First-principles data

With r²SCAN, we obtain for SrPd2Ge (R-3m) an interband ε2 (0.5 eV) of 2.6, an interband ε2 (0.75 eV) of 2.6, an interband ε2 (1 eV) of 2.4, an interband ε2 (1.25 eV) of 2.6, an interband ε2 (1.5 eV) of 9.0 and an interband ε2 (2 eV) of 6.4.
Calculations on the point defect V(O) in 3R-CuInO2 (in the growth that favours it most) with r²SCAN with HSE06 band edges (remark: further charges may be stable) yield a formation energy with Fermi level at valence band top (charge 0) of 2.62 eV.
With r²SCAN, we obtain for Sr2Ir4SbAs3 (P-4m2) a field gradient Vzz (Sr) of 1.79 ×10²¹ V/m², a field gradient's asymmetry (Sr) of 0.59, a quadrupole coupling size (Sr) of 13.2 MHz, a highest NQR line (Sr) of 2.13 MHz, a field gradient Vzz (Sb) of -17.7 ×10²¹ V/m² and a field gradient's asymmetry (Sb) of 0.00.
Calculations on amorphous Nb0.7Al0.3O2.2 on GaN with r²SCAN with hybrid band edges (remark: a learned potential made the glass; this method failed a lab check: barrier for electrons) yield an electron barrier of 0.976 eV.
With r²SCAN+rVV10, we obtain for VMo3Se8 (P-6m2) (at 300 K) a lattice thermal conductivity of 29 W/(m K), an isotopically pure lattice thermal conductivity of 31 W/(m K), a lattice thermal conductivity in 100 nm grains of 14 W/(m K), a lattice thermal diffusivity of 16 mm²/s, an isochoric heat capacity of 1.84 MJ/(m³ K) and a heat capacity weighted anharmonic linewidth percent of frequency of 0.44.
Calculations on Zn2GaPN4 (I-4) (at 600 K) with r²SCAN yield a lattice thermal conductivity (a) of 18 W/(m K), a lattice thermal conductivity (b) of 18 W/(m K) and a lattice thermal conductivity (c) of 19 W/(m K).
With r²SCAN, from the optical spectrum, we obtain for (NH4)4NbW4O15 (P-4) a plasma energy of the free electrons of 3.91 eV.
Calculations on the orthorhombic NaAlF4 (010)/α-CdP2 (100) heterojunction with r²SCAN+rVV10 with HSE06 band edges yield a valence offset (film less substrate) of -5.19 eV and a conduction offset (film less substrate) of 1.99 eV.
Calculations on BaTcO3 (Pm-3m) (u: 4.0, j: 0.53, double counting: following, bands: r2scan, kelvin: 600) with r²SCAN+DMFT at 600 K with U = 4 eV and J = 0.53 eV yield a magnetic ions' share of the states at the poorer edge of the gap by DMFT, taken as 0 if there is no gap or a wide band sets it of 69 %.
Calculations on Ba2Au4Ga3Ge (P-4m2) with r²SCAN yield a density of 9.77 g/cm³.
With r²SCAN+rVV10, we obtain for Im-3m Li(111) on P63/mmc WSe2(0001) (remark: this method failed a lab check: work of separation) a work of separation of 0.60 J/m².
With r²SCAN, we obtain for TaMnIrAl (F-43m) (remark: signs depend on the cell's orientation) a piezoelectric stress coefficient (e14) of -1.18 C/m².
Calculations on PdSn4 (Ccce) (at 300 K) with r²SCAN yield a cubic forces at classical thermal displacements percent of harmonic of 27, a four phonon percent of heat carrying phonons scattering of 10 and a tunnelling percent of conductivity of 8.
With r²SCAN, we obtain for Ti2MnAl3 (P63/mmc) a plasma frequency of 1.57 eV, a rms Fermi velocity of 1.96 ×10⁵ m/s, a resistivity times mean free path of 41.8 ×10⁻¹⁶ Ω m², a lowest plasma frequency of 1.49 eV, a highest plasma frequency of 1.73 eV and a resistivity times mean free path along best axis of 35.8 ×10⁻¹⁶ Ω m².
With r²SCAN+rVV10, harmonic, we obtain for Rb2CaSnTe4 (I-42m) a lowest optical phonon at Γ (negative if imaginary) by r2SCAN of 50 cm⁻¹, a highest phonon at Γ without the LO shift by r2SCAN of 202 cm⁻¹, a lowest phonon among the waves that double the cell (negative if imaginary) by r2SCAN of -16 cm⁻¹, a most imaginary phonon (negative, or 0 if there is none) by r2SCAN of -16 cm⁻¹ and a top of the phonon spectrum by r2SCAN of 217 cm⁻¹.
With PBEsol, we obtain for Pd4Au5(100) (I4/mmm) (12.8 Å film) a surface energy of 1.73 J/m2.
Calculations on IrCu5 (R32) with r²SCAN yield a resistivity from phonons at 300 K (in the basal plane) of 8.198 μΩ cm, a resistivity from phonons at 300 K (along c) of 11.84 μΩ cm, an electron-phonon coupling constant λ of 0.142 and an electrons' mean free path at 300 K of 15.26 nm.
With r²SCAN, we obtain for YZr2 (Cmcm) a states at the Fermi level per eV per atom of its element (Y 4d) of 0.58 and a states at the Fermi level per eV per atom of its element (Zr 4d) of 0.96.
With r²SCAN, we obtain for Ba2SrIn (P4mm) a states at the Fermi level per eV per atom of its element (Ba 5d) of 0.30, a states at the Fermi level per eV per atom of its element (Sr 4d) of 0.24, a states at the Fermi level per eV per atom of its element (In 5s) of 0.028 and a states at the Fermi level per eV per atom of its element (In 5p) of 0.44.
With r²SCAN, we obtain for PuZn2 (Fd-3m) an electrons per atom (filled shells, Pu 6d) of 3.1, a band centre from the Fermi level (filled shells, Pu 6d) of -2.38 eV, an electrons per atom (filled shells, Pu 5f) of 5.5, a band centre from the Fermi level (filled shells, Pu 5f) of -0.85 eV, an electrons per atom (filled shells, Zn 3d) of 9.9 and a band centre from the Fermi level (filled shells, Zn 3d) of -7.33 eV.
Calculations on In2U3Se6 (C2/m) with r²SCAN+rVV10 yield a net magnetic moment of 0.00 μB/atom.
Calculations on CoGeSe (P21) with r²SCAN shifted to the HSE06 gap yield a refractive index at long wavelengths of 4.85, an electronic permittivity of 23.5, a refractive index at 589 nm of 4.86, a birefringence at long wavelengths of 0.140, a birefringence at 589 nm of 0.337 and an onset of direct absorption at 1 per μm of 0.87 eV.
Calculations on LuTaO4 (P2/c) (temperature: 300) with Boltzmann equation in PET-MAD, on a structure that the potential relaxed and DFT didn't yield a share of the lattice thermal conductivity that is tunnelling between modes at 300 K by the Boltzmann equation in a learned potential of 6.19 %, a share of the heat-carrying phonons' scattering that is by four-phonon collisions at 300 K by the Boltzmann equation in a learned potential of 4.0 %, a free path beyond which half of the heat is carried at 300 K by the Boltzmann equation in a learned potential of 18.2 nm, a lattice thermal conductivity along a at 300 K by the Boltzmann equation in a learned potential of 6.26 W/(m K), a lattice thermal conductivity along b at 300 K by the Boltzmann equation in a learned potential of 3.29 W/(m K) and a lattice thermal conductivity along c at 300 K by the Boltzmann equation in a learned potential of 6.96 W/(m K).
With r²SCAN+rVV10, we obtain for cubic AlP (110)/cubic GeTe (100) a work of separation of 0.62 J/m², a shortest distance across of 2.42 Å and an interface dipole of 0.00 eV.